DFT results

With DFT (PBEsol), we obtain for Mg5Au3 (Cmmm) a cell volume V of 288.9 Å³ and a number of formula units Z of 2.
With r2SCAN+D3(BJ)-ATM, we obtain for TaBiO4 (I41/a) a cell volume V of 318.3 Å³, a number of formula units Z of 4 and a volume per atom of 13.26 Å³.